Computed values

When SnSc3O (P4/mbm) is calculated with r²SCAN, the Grüneisen parameter γ at 300 K is 1.42, the thermal pressure coefficient at 300 K is 3.1 MPa/K, the relative volume increase due to zero-point motion is 0.60 % of volume and the mean atomic volume Vat (T = 300 K) is 17.87 Å^3/atom.